Calculated properties

| crystal | symmetry | functional | result |
|---|---|---|---|
| Hf<sub>2</sub>RuZn | No. 123 | r2SCAN meta-GGA | cell volume V 69.25 Å³; number of formula units Z 1; volume per atom 17.31 Å³ |
| ClCs<sub>2</sub>F<sub>3</sub>Pd | No. 38 | PET-MAD-S 1.6 (machine-learned potential) | unit cell volume 362.9 Å³; number of formula units Z 2; volume per atom 25.92 Å³ |
| CdO<sub>4</sub>SnZn | No. 10 | MACE-MPA-0 (machine-learned potential) | unit-cell volume (14 atoms) 174.3 Å³; volume per atom 12.45 Å³ |
| Ag<sub>2</sub>CdGeO<sub>4</sub> | No. 31 | r2SCAN+rVV10 | unit cell volume (16 atoms) 232.8 Å³ |
| ordered InP<sub>0.25</sub>As<sub>0.75</sub> | No. 25 | GFN1-xTB (tight binding) | unit-cell volume 221.4 Å³; number of atoms in the cell 8; volume per atom 27.67 Å³ |
| InMg<sub>2</sub>Mn | No. 225 | r2SCAN meta-GGA | conventional cell volume 324.0 Å³; number of atoms in the cell 16 |
| Ag<sub>2</sub>HgS<sub>4</sub>Sn | No. 121 | DFT (PBE) | unit cell volume 406.4 Å³; number of formula units Z 2 |
| MoTi | No. 221 | SevenNet-l3i5 (machine-learned potential) | unit cell volume (2 atoms) 31.73 Å³ |
| TaRh4Pt7 | P-1 | r2SCAN meta-GGA | volume of the conventional unit cell 178.8 Å³; number of atoms in the cell 12; volume per atom 14.90 Å³ |
| Hf<sub>2</sub>IrPd | No. 139 | r2SCAN meta-GGA | unit-cell volume 141.7 Å³; number of atoms in the cell 8 |
| AsIrS | No. 29 | r2SCAN meta-GGA | volume of the unit cell 196.3 Å³; number of atoms in the cell 12 |
| FSbSr | No. 11 | r2SCAN+rVV10 | unit-cell volume 149.9 Å³; number of formula units Z 2 |
| CrB-type manganese monoboride | - | r2SCAN meta-GGA | cell volume 66.72 Å³; number of formula units Z 4; volume per atom 8.340 Å³ |
| indium niobate | No. 13 | r2SCAN meta-GGA | conventional cell volume 145.1 Å³; number of atoms in the cell 12 |
| Ta2MoPd | P4/mmm | BEEF-vdW | unit cell volume 67.95 Å³; number of atoms in the cell 4 |
| BaBiCs | No. 194 | r2SCAN+rVV10 | cell volume 258.8 Å³; number of atoms in the cell 6 |